Q: What does optB86b-vdW give for the bismuth indium aluminum selenide Bi₂InAlSe₆ (P3m1)?
A: The magnetic moment is 0.00 μB/formula unit.

Task: estimate the r2SCAN+U result for Sr4V3O10 (I4/mmm) (remark: the magnetic order is undecided).
Answer: magnetic moment 0.00 μB/formula unit

Task: estimate the DFT-r2SCAN result for TiBaNaSbO₆ (P4/nmm).
Answer: magnetic moment 0.00 μB/formula unit

Task: estimate the DFT-HSE06 result for InAlSb2 (P-4m2).
Answer: magnetic moment 0.00 μB/formula unit

Q: What does r2SCAN+D4 give for BiTe (P-3m1)?
A: The magnetic moment is 0.00 μB/formula unit.

Task: estimate the DFT-PBE result for the barium silver germanide Ba₂AgGe (Pmmn).
Answer: magnetic moment 0.00 μB/formula unit

Task: estimate the DFT-HSE06 result for the thallium tantalum oxide TlTaO₄ (P2/c).
Answer: magnetic moment 0.00 μB/formula unit

Q: What does DFT-r2SCAN give for V4SiC2 (Cmcm)?
A: The magnetic moment is 0.00 μB/formula unit.

Task: estimate the DFT-r2SCAN result for BaTa2O6 (Fm-3m).
Answer: magnetic moment 0.00 μB/formula unit

Q: What does r2SCANh give for CuV2O5 (P-1) (remark: the magnetic order is undecided)?
A: The magnetic moment is 1.00 μB/formula unit.

Task: estimate the DFT-r2SCAN result for LaPd2Ga (Pnma).
Answer: magnetic moment 0.00 μB/formula unit

Task: estimate the DFT-PBEsol result for intermetallic TbTi₂Ga₄ (I4/mmm) (remark: other calculations of this phase find no net moment).
Answer: magnetic moment 5.93 μB/formula unit

Task: estimate the DFT-HSE06 result for intermetallic CeIn₂ (Cmmm).
Answer: magnetic moment 0.00 μB/formula unit

Task: estimate the DFT-r2SCAN result for the scandium bismuth oxide Sc₄Bi₂O (I4/mmm).
Answer: magnetic moment 0.00 μB/formula unit

Q: What does DFT-r2SCAN give for the lithium zinc sulfide Li₄ZnS₃ (Imm2)?
A: The magnetic moment is 0.00 μB/formula unit.

Task: estimate the DFT-r2SCAN result for intermetallic MnCoAl (P4/nmm) (remark: another spin order may be lower).
Answer: magnetic moment 1.88 μB/formula unit

Q: What does DFT-r2SCAN give for the lanthanum molybdenum oxide LaMoO₅ (P-1)?
A: The magnetic moment is 0.00 μB/formula unit.

Q: What does DFT-r2SCAN give for B7AsO12 (P31)?
A: The magnetic moment is 0.00 μB/formula unit.

Task: estimate the DFT-PBE result for intermetallic Ta₂MoTc (Fm-3m).
Answer: magnetic moment 0.00 μB/formula unit

Task: estimate the r2SCAN+rVV10 result for BeCa₂H₂F₄ (I-42m).
Answer: magnetic moment 0.00 μB/formula unit

Q: What does DFT-r2SCAN give for the strontium palladium oxide SrPd₃O₄ (Pm-3n)?
A: The magnetic moment is 0.00 μB/formula unit.

Q: What does r2SCAN+rVV10 give for Sr2CoO2Cl2 (I4/mmm) (remark: other calculations of this phase find no net moment)?
A: The magnetic moment is 2.71 μB/formula unit.

Task: estimate the DFT-r2SCAN result for KMnP3O9 (P-6c2).
Answer: magnetic moment 0.00 μB/formula unit

Task: estimate the DFT-r2SCAN result for intermetallic Sr₂In₃Al (P3m1).
Answer: magnetic moment 0.00 μB/formula unit